Computed values

At the DFT (PBEsol) level, Fe5Si2Ge in I4/mmm shows a unit cell volume of 170.2 Å³ and a number of atoms in the cell of 16.

At the r2SCAN meta-GGA level, Cu2Ta3S6 in P63/mmc shows a unit cell volume (Z = 6) of 1143 Å³.

At the r2SCAN meta-GGA level, MnNi2Zn in Fm-3m shows a unit cell volume (Z = 4) of 190.2 Å³.

At the DFT-LDA level, hexagonal Cu3Ge2SiZr3 in P-62m shows a cell volume V (9 atoms) of 136.8 Å³.

According to DFT (PBE), cubic GaIn3P4 in P-43m has a unit cell volume (8 atoms) of 199.6 Å³.

At the DFT (PBEsol) level, tetragonal CaMn2NSi2 in I4/mmm (remark: not the ground state) shows a cell volume of 165.1 Å³ and a number of formula units Z of 2.

At the DFT (PBEsol) level, Zn2LiGaSe4 in Amm2 shows a conventional cell volume (16 atoms) of 362.7 Å³ and a volume per atom of 22.67 Å³.

At the r2SCAN meta-GGA level, triclinic GeScW2 in P-1 shows a cell volume (Z = 20) of 1401 Å³.